Simulation summary

When gallium aluminum chromium oxide (GaAlCr2O6) (R3) (temp. 600 K) is calculated with r2SCAN+U, the 3rd-order/2nd-order force ratio in percent for thermal displacements with classical statistics is 17, the 4ph percentage of the scattering rate of heat-carrying modes is 6 and the percentage of κ_lat carried by phonon coherences is 7.